When AgHg2GaTe4 [I-42m] (+2.4% biaxial strain in the (001) plane, other dimensions held) is calculated with BEEF-vdW (remark: without LO-TO splitting), the highest zone-center phonon is 163 cm-1.
When HfTa3C2As2 [P3m1] is calculated with PBEsol (remark: without LO-TO splitting), the highest zone-center phonon is 636 cm-1.